Simulation summary

When CuHg2CdGaTe5 (C2221) (temperature: 300) is calculated with Boltzmann equation in r2SCAN+rVV10, the mean lattice thermal conductivity at 300 K by the Boltzmann equation in r2SCAN is 0.75 W/(m K), the lattice thermal conductivity in its worst direction at 300 K by the Boltzmann equation in r2SCAN is 0.51 W/(m K), the ratio of the best direction's lattice thermal conductivity to the worst's at 300 K by the Boltzmann equation in r2SCAN is 1.80, the mean width of the phonons, as a share of their frequency, in r2SCAN with dispersion forces at 300 K is 4.1 % and the share of the lattice thermal conductivity that is tunnelling between modes at 300 K by the Boltzmann equation in r2SCAN is 15.76 %.

We ran Boltzmann equation in r2SCAN on ZnBeO2 (Pna21, #33) (temperature: 300) and found that its mean lattice thermal conductivity at 300 K by the Boltzmann equation in r2SCAN is 22.92 W/(m K), its lattice thermal conductivity in r2SCAN at 300 K in the worst direction is 20.82 W/(m K), its ratio of the best direction's lattice thermal conductivity to the worst's at 300 K by the Boltzmann equation in r2SCAN is 1.16, its mean width of the phonons, as a share of their frequency, at 300 K by the Boltzmann equation in r2SCAN is 0.91 % and its share of the lattice thermal conductivity that is tunnelling between modes at 300 K by the Boltzmann equation in r2SCAN is 1.61 %.

We ran Boltzmann equation in r2SCAN+rVV10 on Mg2SnS4 (Cmmm, #65) (temperature: 300) and found that its mean lattice thermal conductivity at 300 K by the Boltzmann equation in r2SCAN is 5.20 W/(m K), its lattice thermal conductivity in r2SCAN with dispersion forces at 300 K in the worst direction is 3.83 W/(m K), its ratio of the lattice thermal conductivity in r2SCAN with dispersion forces at 300 K in the best direction to that in the worst is 2.1, its mean width of the phonons, as a share of their frequency, in r2SCAN with dispersion forces at 300 K is 1.9 % and its share of the lattice thermal conductivity that is tunnelling between modes at 300 K by the Boltzmann equation in r2SCAN is 5.29 %.

We ran Boltzmann equation in r2SCAN+rVV10 on InSnTe3 (R-3) (temperature: 300) and found that its mean lattice thermal conductivity at 300 K by the Boltzmann equation in r2SCAN is 1.37 W/(m K), its lattice thermal conductivity in its worst direction at 300 K by the Boltzmann equation in r2SCAN is 0.72 W/(m K), its ratio of the best direction's lattice thermal conductivity to the worst's at 300 K by the Boltzmann equation in r2SCAN is 2.34, its mean width of the phonons, as a share of their frequency, at 300 K by the Boltzmann equation in r2SCAN is 3.81 % and its share of the lattice thermal conductivity that is tunnelling between modes at 300 K by the Boltzmann equation in r2SCAN is 6.24 %.

When Lu2SeS2 (Immm, #71) (temperature: 300) is calculated with Boltzmann equation in r2SCAN+rVV10, the mean lattice thermal conductivity at 300 K by the Boltzmann equation in r2SCAN is 7.09 W/(m K), the lattice thermal conductivity in its worst direction at 300 K by the Boltzmann equation in r2SCAN is 4.83 W/(m K), the ratio of the best direction's lattice thermal conductivity to the worst's at 300 K by the Boltzmann equation in r2SCAN is 1.78, the mean width of the phonons, as a share of their frequency, in r2SCAN with dispersion forces at 300 K is 1.6 % and the share of the lattice thermal conductivity that is tunnelling between modes at 300 K by the Boltzmann equation in r2SCAN is 1.21 %.

When SrZn2O3 (Cmc21, #36) (temperature: 300) is calculated with Boltzmann equation in r2SCAN, the mean lattice thermal conductivity at 300 K by the Boltzmann equation in r2SCAN is 4.41 W/(m K), the lattice thermal conductivity in r2SCAN at 300 K in the worst direction is 3.48 W/(m K), the ratio of the best direction's lattice thermal conductivity to the worst's at 300 K by the Boltzmann equation in r2SCAN is 1.50, the mean width of the phonons, as a share of their frequency, at 300 K by the Boltzmann equation in r2SCAN is 2.37 % and the share of the lattice thermal conductivity that is tunnelling between modes at 300 K by the Boltzmann equation in r2SCAN is 5.77 %.

We ran Boltzmann equation in r2SCAN on LiAgV2Te3 (P63mc, #186) (temperature: 300) (remark: without scattering by spins) and found that its mean lattice thermal conductivity at 300 K by the Boltzmann equation in r2SCAN is 1.39 W/(m K), its lattice thermal conductivity in its worst direction at 300 K by the Boltzmann equation in r2SCAN is 1.37 W/(m K) and its ratio of the best direction's lattice thermal conductivity to the worst's at 300 K by the Boltzmann equation in r2SCAN is 1.02.

When chalcopyrite MgSnSb2 (temperature: 300) is calculated with Boltzmann equation in r2SCAN+rVV10, the mean lattice thermal conductivity at 300 K by the Boltzmann equation in r2SCAN is 7.76 W/(m K), the lattice thermal conductivity in its worst direction at 300 K by the Boltzmann equation in r2SCAN is 7.72 W/(m K), the ratio of the best direction's lattice thermal conductivity to the worst's at 300 K by the Boltzmann equation in r2SCAN is 1.02, the mean width of the phonons, as a share of their frequency, at 300 K by the Boltzmann equation in r2SCAN is 0.93 % and the share of the lattice thermal conductivity that is tunnelling between modes at 300 K by the Boltzmann equation in r2SCAN is 0.98 %.

We ran Boltzmann equation in r2SCAN+rVV10 on CdInPS (R3m, #160) (temperature: 300, grain: 20) and found that its mean lattice thermal conductivity at 300 K by the Boltzmann equation in r2SCAN is 17.14 W/(m K), its lattice thermal conductivity in its worst direction at 300 K by the Boltzmann equation in r2SCAN is 16.32 W/(m K), its ratio of the best direction's lattice thermal conductivity to the worst's at 300 K by the Boltzmann equation in r2SCAN is 1.08, its mean width of the phonons, as a share of their frequency, at 300 K by the Boltzmann equation in r2SCAN is 0.63 %, its share of the lattice thermal conductivity that is tunnelling between modes at 300 K by the Boltzmann equation in r2SCAN is 0.29 % and its mean lattice thermal conductivity in r2SCAN with dispersion forces at 300 K in grains of 20 nm is 3.34 W/(m K).

When Zn4As2Br3 (Pa-3) (temperature: 300) is calculated with Boltzmann equation in r2SCAN, the mean lattice thermal conductivity at 300 K by the Boltzmann equation in r2SCAN is 0.95 W/(m K), the lattice thermal conductivity in its worst direction at 300 K by the Boltzmann equation in r2SCAN is 0.95 W/(m K), the ratio of the best direction's lattice thermal conductivity to the worst's at 300 K by the Boltzmann equation in r2SCAN is 1.00, the mean width of the phonons, as a share of their frequency, in r2SCAN at 300 K is 5.0 % and the share of the lattice thermal conductivity that is tunnelling between modes in r2SCAN at 300 K is 30 %.